First-principles data

r²SCAN+rVV10 run on Ag2ZnSnTe3S [Cm, No. 8], for T = 300 K finished: phonon frequency below which 50% of the heat is carried = 23 1/cm, phonon frequency below which 90% of the heat is carried = 70 1/cm
r²SCAN+U run on Ti3O5 [C2/m], at 300 K finished: phonon frequency below which 50% of the heat is carried = 91 1/cm, phonon frequency below which 90% of the heat is carried = 297 1/cm
r2SCAN run on Ti3O [P312], at 600 K finished: phonon frequency below which 50% of the heat is carried = 110 1/cm, phonon frequency below which 90% of the heat is carried = 209 1/cm
r²SCAN+rVV10 run on CuMnIn2Te4 [I-42m, No. 121], for T = 300 K finished: phonon frequency below which 50% of the heat is carried = 27 1/cm, phonon frequency below which 90% of the heat is carried = 72 1/cm
r2SCAN run on Mg3CdO4 [Cmmm, No. 65], for T = 600 K finished: phonon frequency below which 50% of the heat is carried = 96 1/cm, phonon frequency below which 90% of the heat is carried = 370 1/cm
r2SCAN run on Ba2Mn2As2O [C2/m, No. 12], for T = 600 K finished: phonon frequency below which 50% of the heat is carried = 45 1/cm, phonon frequency below which 90% of the heat is carried = 100 1/cm
r2SCAN run on La6CrGe2S14 [P1, No. 1], for T = 600 K finished: phonon frequency below which 50% of the heat is carried = 35 1/cm, phonon frequency below which 90% of the heat is carried = 69 1/cm
r2SCAN run on Sr4MgFe2O6S2 [P-4m2, No. 115], for T = 600 K finished: phonon frequency below which 50% of the heat is carried = 69 1/cm, phonon frequency below which 90% of the heat is carried = 323 1/cm
r2SCAN run on DyTiO3Cl [C2/m, No. 12], for T = 300 K finished: phonon frequency below which 50% of the heat is carried = 58 1/cm, phonon frequency below which 90% of the heat is carried = 265 1/cm
r2SCAN run on LaTeF [P63/mmc, No. 194], for T = 600 K finished: phonon frequency below which 50% of the heat is carried = 64 1/cm, phonon frequency below which 90% of the heat is carried = 115 1/cm
r2SCAN run on Y4N2Se2S [C2/m, No. 12], for T = 300 K finished: phonon frequency below which 50% of the heat is carried = 60 1/cm, phonon frequency below which 90% of the heat is carried = 158 1/cm
r2SCAN run on Na3LiZnTeO6 [C2, No. 5], for T = 300 K finished: phonon frequency below which 50% of the heat is carried = 67 1/cm, phonon frequency below which 90% of the heat is carried = 179 1/cm
r²SCAN+rVV10 run on PdGeSeS2 [C2/m, No. 12], for T = 600 K finished: phonon frequency below which 50% of the heat is carried = 64 1/cm, phonon frequency below which 90% of the heat is carried = 131 1/cm
r²SCAN+U run on ZnV2O4 [I41/a, No. 88], for T = 600 K finished: phonon frequency below which 50% of the heat is carried = 72 1/cm, phonon frequency below which 90% of the heat is carried = 209 1/cm
r²SCAN+U run on 2H-silver ferrite [P63/mmc, No. 194], for T = 600 K finished: phonon frequency below which 50% of the heat is carried = 94 1/cm, phonon frequency below which 90% of the heat is carried = 257 1/cm
r2SCAN run on BaAs2O6 [P63/mcm, No. 193], for T = 300 K finished: phonon frequency below which 50% of the heat is carried = 88 1/cm, phonon frequency below which 90% of the heat is carried = 314 1/cm